First-principles data

- orthorhombic O4 Se1 Te1 in Ima2, No. 46: diffusion Monte Carlo on cohesion (with LDA's fixed nodes) DMC cohesive energy 3.44 eV per atom
- trigonal Ba1 Mg2 Sb2 in P-3m1, No. 164: diffusion Monte Carlo on cohesion (with LDA's fixed nodes) DMC cohesive energy 3.00 eV per atom
- NaC4O3N2H4Br in C2/c: diffusion Monte Carlo on cohesion (with LDA's fixed nodes) DMC cohesive energy 4.79 eV per atom
- orthorhombic LiMgN: diffusion Monte Carlo on cohesion (with LDA's fixed nodes) DMC cohesive energy 3.418 eV per atom
- rankinite (Ca<sub>3</sub>Si<sub>2</sub>O<sub>7</sub>): diffusion Monte Carlo on cohesion (with LDA's fixed nodes) DMC cohesive energy 6.16 eV per atom